DFT results

According to MACE-MPA-0 (machine-learned potential), Ir2AlGaO8 (Imm2) has a unit-cell volume of 249.6 Å³ and a number of formula units Z of 2.

At the PBEsol level, Ag2PS4 (I-42m) shows a unit-cell volume of 320.7 Å³ and a number of atoms in the cell of 14.